Compound, Symmetry, Functional, Result
Hg2Zn2Cd2S5Te, "P1, triclinic", Stillinger-Weber (force field), unit cell volume 294.8 Å³; number of formula units Z 1; volume per atom 24.57 Å³
VMnCoGa, P-43m, DFT-r2SCAN, unit cell volume 196.6 Å³; number of atoms in the cell 16
RhCoZrMg, "P-42m, tetragonal", HSEsol+SOC, cell volume (Z = 4) 238.4 Å³
SnGeSi2O8, "Pm, monoclinic", DFT-PBEsol, unit cell volume 111.3 Å³; number of formula units Z 1
Pb2Rh2TiHfLi2, "P-4m2, tetragonal", MACE-MPA-0+D3(BJ) (machine-learned potential), unit-cell volume 129.5 Å³; number of formula units Z 1
NbTaY3La3S14, "P1, triclinic", MACE-MPA-0 (machine-learned potential), unit cell volume (Z = 1) 525.1 Å³
VWN2, "P3m1, trigonal", WC, volume of the unit cell (4 atoms) 44.69 Å³
LiZn2GaSe4, I-42m, DFT-PBEsol, unit cell volume 360.1 Å³; number of atoms in the cell 16
Ru2P, Pnma, DFT-r2SCAN, cell volume V 157.6 Å³; number of formula units Z 4
NiFe8, "I4/mmm, tetragonal", EAM (force field), unit cell volume 207.2 Å³; number of atoms in the cell 18; volume per atom 11.51 Å³
GaCl2F, Immm, DFT-r2SCAN, volume of the conventional unit cell 160.5 Å³; number of formula units Z 2; volume per atom 20.06 Å³
MnNb2, "I4/mmm, tetragonal", DFT-r2SCAN, unit cell volume (6 atoms) 93.54 Å³; volume per atom 15.59 Å³